1. half-Heusler HfCoSb (space group F-43m), Co vacancy, in the growth that favours it most: r2SCAN with HSE06 band edges formation energy with Fermi level in mid gap 0.76 eV
2. cubic Al5Bi3O12 (space group Ia-3d), O_i, in the growth that favours it most: r2SCAN with HSE06 band edges formation energy with Fermi level in mid gap 1.46 eV